Calculated properties

We ran r²SCAN on LaYS2F2 (P4mm) (remark: signs depend on the cell's orientation) and found that its piezoelectric stress coefficient (e15) is 0.14 C/m², its piezoelectric stress coefficient (e31) is 0.22 C/m² and its piezoelectric stress coefficient (e33) is 0.01 C/m².

When triclinic Ti₅V₃O₁₆ (P1) is calculated with PBEsol, the energy of formation is -2.84 eV/atom.

When MnPt8 (I4/mmm) (+2.25% shear strain between [100] and [001]) is calculated with PBEsol+DMFT, the largest lasting moment of a d shell in the paramagnet is 3.969 μB and the largest instantaneous moment of a d shell is 4.074 μB.

We ran r2SCAN+U+rVV10 on Cs3Rb3VI8 (R-3m) and found that its magnetisation is 0.044 T.

When hexagonal Ti₄ZnSiN₂ (P6̄m2) is calculated with r²SCAN, the calculated band gap is 0.00 eV.

When monoclinic NaLiBa₂Cl₆ (P2₁/c) is calculated with r2SCAN+rVV10 shifted to the HSE06 gap, the refractive index at long wavelengths is 1.73, the electronic permittivity is 2.99, the refractive index at 589 nm is 1.75, the birefringence at long wavelengths is 0.011, the birefringence at 589 nm is 0.012 and the Abbe number is 46.

When Al and Ir on each other's sites in B2 IrAl (Pm-3m) (charge: 0) is calculated with r²SCAN, the energy to exchange two nearby atoms is 4.10 eV.

We ran r2SCAN + spin-orbit coupling on triclinic C₁₃H₉BCl₃N (P1̄) and found that its r2SCAN gap with the coupling is 1.94 eV.

We ran r²SCAN on orthorhombic In₄SnO₇ (Pmn2₁) and found that its energy of formation is -1.51 eV/atom.

When BaCo2P2 (I4/mmm) is calculated with r²SCAN, the mean interband ε2 from 800 to 2500 nm is 16.

We ran r2SCAN+U on CoNb3(PO4)6 (P1) and found that its energy above hull is 0.0 meV/atom and its density is 3.16 g/cm³.

When trigonal Mn₂C (P3̄1m) is calculated with r²SCAN, the electrons per atom (filled shells, Mn 3d) is 5.6, the band centre from the Fermi level (filled shells, Mn 3d) is -2.47 eV, the electrons per atom (filled shells, C 2p) is 3.5 and the band centre from the Fermi level (filled shells, C 2p) is -5.00 eV.